Within r2SCAN, Sc4Pb2N in I4/mmm is found to have a volume of 20.9 Å³/atom.
PbZrO3/SrSnO3 on PbZrO3(001) was studied in a dielectric-dependent hybrid with spin–orbit coupling, where its hole barrier from the first layer into the second equals 1.382 eV, its theoretical first layer's gap equals 3.495 eV and its theoretical second layer's gap equals 3.918 eV.
An I substitutional on Se (next to 1 Nb and 2 Zr) in a sheet of NbSe6Zr2 (1 of 18 replaced) was studied in PBEsol, where its density of states within about 0.4 eV of the Fermi level equals 0.469 states/eV per atom.
Within r2SCAN, IrMgSr in Pnma, no. 62 is found to have a nearest neighbours (Mg–Ir) of 2.72 Å and a nearest neighbours (Sr–Ir) of 3.11 Å.
Within LDA, Ca2GaInN2 in P4mm, no. 99 is found to have a theoretical band gap of 0.00 eV.
Cs2KV2F7 in I4/mmm was studied in r2SCAN+U, where its electron density of states mass equals 0.50 m_e, its effective density of conduction states at 300 K equals 9e+18 per cm³, its distance to the next conduction band of its spin equals 0.12 eV, its hole density of states mass equals 42 m_e, its effective density of valence states at 300 K equals 6.8e+21 per cm³ and its distance to the next valence band of its spin equals 0.00 eV.
Within r2SCAN, Ga4Hf2Y in I4/mmm, no. 139 is found to have an interband ε2 (0.5 eV) of 55, an interband ε2 (0.75 eV) of 43, an interband ε2 (1 eV) of 23, an interband ε2 (1.25 eV) of 21, an interband ε2 (1.5 eV) of 20 and an interband ε2 (2 eV) of 13.
MnCd2Bi3S6 in C2/m (on the lattice of MnCo2Bi3S6) was studied in PBEsol, where its mean distance to the nearest neighbour equals 2.361 Å and its mean distance from the Cd site to its 6 nearest neighbours equals 2.486 Å.